Computed values

Crystal  Symmetry  Method  Convex hull distance ΔE_hull [meV per atom]  Cohesive energy [eV atom⁻¹]  Electronic DOS g(EF) [per eV per atom]  Bare Sommerfeld coefficient [mJ/(mol K²)]  Density ρ [g/cm³]
Ba₂NbS₄  I4/mmm  r²SCAN+rVV10  15  5.31  0.29  4.76  4.53